First-principles data

formula, space group, case, method, remark, result
triclinic C₁₈H₁₆BrN, P1̄, -, r²SCAN+rVV10, -, compression modulus 11 GPa
Sc3Mo4, R-3m, -, "r²SCAN, with independent particles", -, extinction coefficient κ of the film at a wavelength of 365 nm 3.26; real part of the film's complex refractive index at 365 nm 2.94
monoclinic Mg₂La₈In intermetallic, C2/m, "(001) surface plane, 15.2 Å film", SOGGA, doubtful: it includes the strain energy of another functional's geometry, surface energy γ 1.0 J m⁻²
monoclinic Bi₃SbV₄O₁₆, P2, "+1.6% biaxial strain in the (100) plane, other dimensions held", DFT (PBEsol), doubtful, orientationally averaged effective hole mass (harmonic average) 1.313 m0
tetragonal GdHoCu₂O₂S₂, P4mm, -, r2SCAN meta-GGA, 4f levels left out, computed min. direct gap 1.93 eV
trigonal Cd₂STe, P3m1, "point defect Te_Cd (q = 0) (site 4 of 6), 36-atom cell", M06-2X, -, computed max. energy gap near E_F 3.229 eV; computed E_gap (HOMO-LUMO) 3.229 eV
orthorhombic vanadium palladium silicide V₂PdSi₂, Immm, -, MS1, -, E_form -0.4 eV per atom
trigonal yttrium scandium nitride YSc₂N₃, P3̄m1, -, perturbation theory (r²SCAN), -, high-frequency dielectric constant used as input to AMSET 10.2